| Compound | Space group | Case | Theory | Result | observed |
|---|---|---|---|---|---|
| cubic HfPdGe | F-43m, No. 216 | - | r²SCAN+rVV10 | D_calc 10.56 g/cm3; E_hull (compound itself excluded from the hull) 106 meV/atom; E_coh per atom 5.84 eV/atom | - |
| trigonal CuAlP2Se6 | P-31c, No. 163 | - | r²SCAN+rVV10 | D_calc 4.67 g/cm3; E_coh per atom 3.48 eV/atom | - |
| cubic TmMgZn4 | F-43m, No. 216 | - | r2SCAN | D_calc 7.35 g/cm3; density of states at the Fermi energy 0.303 per eV per atom | - |
| tetragonal aluminum thiophosphate | P-42c, No. 112 | - | r2SCAN | D_calc 2.01 g/cm3; E_hull (compound itself excluded from the hull) -28 meV/atom; E_coh per atom 3.83 eV/atom | - |
| CdZn(SeCN)4 | I-4 | - | r2SCAN | D_calc 3.21 g/cm3; E_hull (compound itself excluded from the hull) 347 meV/atom; E_coh per atom 4.33 eV/atom | density = 3.338 g/cm³ (tetragonal, single crystal, X-ray density) |
| hexagonal BaBe3O4 | P-62c, No. 190 | - | r2SCAN | D_calc 4.39 g/cm3; E_coh per atom 6.04 eV/atom | - |
| Zr2ZnB2 | P63/mmc | - | r2SCAN | D_calc 6.34 g/cm3; E_coh per atom 5.74 eV/atom; density of states at the Fermi energy 0.16 per eV per atom | - |
| monoclinic ZnMn4Fe2O7 | C2, No. 5 | - | r²SCAN+U | D_calc 5.70 g/cm3; E_hull (compound itself excluded from the hull) 39 meV/atom | - |
| orthorhombic Pb2SnF6 | Fmm2, No. 42 | - | r2SCAN | D_calc 6.85 g/cm3; E_coh per atom 4.05 eV/atom | - |
| WMoO6 | Pca21 | - | r²SCAN+U | D_calc 5.79 g/cm3 | - |
| hexagonal HfPdAl | P-62c, No. 190 | - | r2SCAN | D_calc 9.99 g/cm3; E_hull (compound itself excluded from the hull) -28 meV/atom; E_coh per atom 5.45 eV/atom; density of states at the Fermi energy 0.41 per eV per atom | - |
| rhombohedral Cs4HgSb2 | R-3m, No. 166 | - | r²SCAN+rVV10 | D_calc 4.33 g/cm3; E_hull (compound itself excluded from the hull) -42 meV/atom; E_coh per atom 1.94 eV/atom | - |
| Rb4NiO3 | R3 | - | r2SCAN | D_calc 4.13 g/cm3; E_hull (compound itself excluded from the hull) 71 meV/atom; E_coh per atom 3.16 eV/atom | - |
| rhombohedral Ba2BiO3I | R-3, No. 148 | - | r²SCAN+rVV10 | D_calc 5.78 g/cm3; E_hull (compound itself excluded from the hull) 40 meV/atom; E_coh per atom 4.68 eV/atom | - |
| orthorhombic CsAuSe | Cmcm, No. 63 | - | r²SCAN+rVV10 | D_calc 6.49 g/cm3; E_hull (compound itself excluded from the hull) -35 meV/atom; E_coh per atom 3.29 eV/atom | - |
| monoclinic Se6Br4 | C2/m, No. 12 | - | r²SCAN+D4 | D_calc 4.15 g/cm3; E_hull (compound itself excluded from the hull) 94 meV/atom | - |
| NiAs-type vanadium phosphide | - | - | PBE | D_calc 5.10 g/cm3; E_hull (compound itself excluded from the hull) -41 meV/atom; E_coh per atom 5.27 eV/atom; density of states at the Fermi energy 0.65 per eV per atom | density = 4.993 g/cm³ (X-ray) |
| tetragonal CsMnAs | P4/nmm, No. 129 | - | r2SCAN | D_calc 4.94 g/cm3; E_hull (compound itself excluded from the hull) -126 meV/atom; E_coh per atom 2.92 eV/atom | - |
| tetragonal TlNi2Se2 | I4/mmm, No. 139 | - | r2SCAN | D_calc 7.88 g/cm3; E_hull (compound itself excluded from the hull) 39 meV/atom; E_coh per atom 3.60 eV/atom; density of states at the Fermi energy 0.51 per eV per atom | - |
| hexagonal Ni3InGa2 | P6/mmm, No. 191 | - | r2SCAN | D_calc 8.06 g/cm3; E_hull (compound itself excluded from the hull) -1 meV/atom; E_coh per atom 4.02 eV/atom; density of states at the Fermi energy 0.45 per eV per atom | - |
| OsO2 | P42/mnm | - | PBEsol | D_calc 11.56 g/cm3; a 4.471 angstrom; c 3.193 angstrom; avg. NN distance at the Os site (6 neighbors) 1.986 angstrom | density = 11.4 g/cm³ (tetragonal, 298 K), a = 4.51, c = 3.19 Å (tetragonal) |
| triclinic Na2Ag2F13 | P1, No. 1 | - | r2SCAN | D_calc 3.47 g/cm3; E_hull (compound itself excluded from the hull) 41 meV/atom; E_coh per atom 2.45 eV/atom | - |
| hexagonal Na3Sr3FeAs4 | P63mc, No. 186 | - | r2SCAN | D_calc 3.82 g/cm3; E_hull (compound itself excluded from the hull) 4 meV/atom; E_coh per atom 3.18 eV/atom | - |
| orthorhombic Ba(OH)2·H2O | Pmc21, No. 26 | - | r2SCAN | D_calc 3.70 g/cm3; E_hull (compound itself excluded from the hull) -4 meV/atom; E_coh per atom 4.11 eV/atom | Ba(OH)2(H2O) (phase not stated): density = 3.743 g/cm³ (298 K) |
| Na3Mg2NbO6 | C2/m | - | r2SCAN | D_calc 3.89 g/cm3; E_hull (compound itself excluded from the hull) 18 meV/atom; E_coh per atom 5.11 eV/atom | - |
| hexagonal KNb3Sb5 | P6/mmm, No. 191 | - | r2SCAN | D_calc 5.80 g/cm3; E_hull (compound itself excluded from the hull) 64 meV/atom; E_coh per atom 3.98 eV/atom; density of states at the Fermi energy 0.48 per eV per atom | - |
| tetragonal Th2BiSb | P4/mmm, No. 123 | - | r2SCAN | D_calc 9.91 g/cm3; E_hull (compound itself excluded from the hull) 15 meV/atom; E_coh per atom 5.09 eV/atom; density of states at the Fermi energy 0.77 per eV per atom | - |
| cubic boron nitride | - | - | vdW-DF-cx | D_calc 3.48 g/cm3; E_hull (compound itself excluded from the hull) -1194 meV/atom | density = 3480 kg/m³ (cubic (β)) |
| cubic BeP2O4F4 | I213, No. 199 | - | r²SCAN+rVV10 | D_calc 1.80 g/cm3; E_hull (compound itself excluded from the hull) -11 meV/atom; E_coh per atom 5.11 eV/atom | - |
| tetragonal Li3Mg3Cu2 | I-4m2, No. 119 | - | r2SCAN | D_calc 2.67 g/cm3; E_coh per atom 2.21 eV/atom; density of states at the Fermi energy 0.314 per eV per atom | - |
| monoclinic magnesium metaphosphate | C2/c, No. 15 | - | r2SCAN | D_calc 2.98 g/cm3; E_hull (compound itself excluded from the hull) -41 meV/atom; E_coh per atom 5.43 eV/atom | MgP2O6 (amorphous): density = 2.43 g/cm³ (melt-quenched glass) |
| monoclinic U2Si | C2/m, No. 12 | non-spin-polarized | r2SCAN | D_calc 14.46 g/cm3; E_coh per atom 5.39 eV/atom; density of states at the Fermi energy 2.00 per eV per atom | - |